First-principles data

| formula | symmetry | case | functional | remark | result |
|---|---|---|---|---|---|
| NdSF | P4/nmm | F vacancy, in the growth that favours it most | r2SCAN with HSE06 band edges | - | formation energy with Fermi level at valence band top (charge +1) -1.47 eV; formation energy with Fermi level at valence band top (charge 0) 0.67 eV |
| MnN2F4 | C2/m | - | r2SCAN+U+rVV10 | - | site moments (Mn) 2.38 μB |
| Ga5Zn8Ag | I-4 | - | DFT (r2SCAN) | - | interband ε2 (0.5 eV) 141; interband ε2 (0.75 eV) 103; interband ε2 (1 eV) 90; interband ε2 (1.25 eV) 74; interband ε2 (1.5 eV) 65; interband ε2 (2 eV) 34 |
| Rb4CuF7 | C2/m | - | DFT (r2SCAN) | - | volume 19.5 Å³/atom |
| CsReO4 | I41/a | - | r2SCANh | - | volume 21.4 Å³/atom |
| ordered In0.2Al0.8P0.8Sb0.2 | R3m | uniaxial strain ε = +1.5% along [11-20] | DFT (r2SCAN) | without LO-TO splitting | highest zone-center phonon frequency 463 cm-1 |
| Al4GeO8 | C2/m | for T = 600 K | DFT (r2SCAN) | - | lattice thermal conductivity 12 W/(m K); isotopically pure lattice thermal conductivity 12 W/(m K); lattice thermal conductivity in 100 nm grains 9.1 W/(m K); lattice thermal diffusivity 3.3 mm²/s; isochoric heat capacity 3.69 MJ/(m³ K); heat capacity weighted anharmonic linewidth percent of frequency 2.0 |
| CuNi14Ge | Amm2 | - | DFT (r2SCAN) | - | quadrupole coupling size (Ge) 10.7 MHz; highest NQR line (Ge) 1.77 MHz |